At the DFT (r2SCAN) level, the (111) surface of cubic EuSn3 (Pm-3m) (terminated by EuSn3 over EuSn3) shows an E_surf of 0.51 J m-2.